Computed values

Cs2CaTe2 in Ibam by r2SCAN+rVV10 -> unit cell volume 981.6 Å³, number of formula units Z 4, volume per atom 49.08 Å³